Calculated properties

triclinic Zr(HPO4)F2 [P-1] by r2SCAN+rVV10 => unit-cell volume 209.0 Å³, number of formula units Z 2
hexagonal NaY3S3TeSe [P-6] by PET-OMat-S (machine-learned potential) => conventional cell volume 348.8 Å³, number of atoms in the cell 9
MgCu2GeO4 [I-4] by r²SCAN => volume of the conventional unit cell (Z = 2) 188.9 Å³, volume per atom 11.80 Å³
tetragonal Au4Sn3 [I4/mmm] by PET-OMat-S (machine-learned potential) => unit cell volume (Z = 2) 311.6 Å³, volume per atom 22.26 Å³